When monoclinic BiSnAs (C2/m, monoclinic) is calculated with r2SCAN+rVV10, the mean Bader charge (Sn) is 0.50 e, the mean Bader charge (Bi) is 0.15 e and the mean Bader charge (As) is -0.65 e.
When monoclinic BiMg3Sb (P2_1/m, monoclinic) is calculated with r2SCAN+rVV10, the mean Bader charge (Mg) is 1.53 e, the mean Bader charge (Bi) is -2.16 e and the mean Bader charge (Sb) is -2.43 e.